Calculations on Cd2OSe in #122 with HSE06 yield a theoretical minimum direct band gap of 0.84 eV.
With HSE06, we obtain for C28H26N4O8 in P-1 a theoretical minimum direct band gap of 4.25 eV and a theoretical Eg^SOC of 4.21 eV.
Calculations on SrHf(BO3)2 in R-3 with HSE06 yield a theoretical minimum direct band gap of 7.17 eV, a theoretical Eg^SOC of 7.07 eV and a theoretical minimum vertical band gap in the presence of SOC of 7.15 eV.
Calculations on CaTiF6 in #225 with HSE06 yield a theoretical minimum direct band gap of 7.07 eV and a theoretical Eg^SOC of 7.05 eV.
With HSE06, we obtain for RbFe(SO4)2 in #147 a theoretical minimum direct band gap of 3.73 eV.
Calculations on Na3WN3 in #9 with HSE06 yield a theoretical minimum direct band gap of 2.85 eV, a theoretical Eg^SOC of 2.83 eV and a theoretical minimum vertical band gap in the presence of SOC of 2.83 eV.
Calculations on TlPb2NpBr8 in #10 with HSE06 yield a theoretical minimum direct band gap of 3.16 eV.
With HSE06, we obtain for Li3Nd2PmSe6 in C2/m (remark: 4f levels left out) a theoretical minimum direct band gap of 2.69 eV.